[r2SCAN] amorphous Se-As-In (36 at.% As and 7 at.% In, balance Se) (remark: a learned potential made the glass): static dielectric constant = 12.655
[r2SCAN] amorphous tantalum zirconium titanium oxide (Ta0.82Zr0.12Ti0.06O2.41) (remark: a learned potential made the glass): static dielectric constant = 17.672
[r2SCAN] amorphous ITZO (Sn:Zn:In = 58:30:12) (remark: a learned potential made the glass): static dielectric constant = 15.687
[r2SCAN] amorphous aluminum hafnium silicon titanium oxide (Hf/(Al+Hf+Si+Ti) = 0.31, Si/(Al+Hf+Si+Ti) = 0.18, Ti/(Al+Hf+Si+Ti) = 0.05) (remark: a learned potential made the glass): static dielectric constant = 10.029
[r2SCAN] amorphous SiAlZrON (30.9 at.% Si, 7.5 at.% Al, 3.3 at.% Zr, 15.1 at.% O and 43.1 at.% N) (remark: a learned potential made the glass): static dielectric constant = 9.095
[r2SCAN] amorphous titanium lanthanum oxide (La/(Ti+La) = 0.25) (remark: a learned potential made the glass): static dielectric constant = 26.618
[r2SCAN] amorphous Ge37Se57Te6 (remark: a learned potential made the glass): static dielectric constant = 10.954
[r2SCAN] amorphous zirconium aluminum hafnium oxide (Al/(Zr+Al+Hf) = 0.32, Hf/(Zr+Al+Hf) = 0.2) (remark: a learned potential made the glass): static dielectric constant = 19.825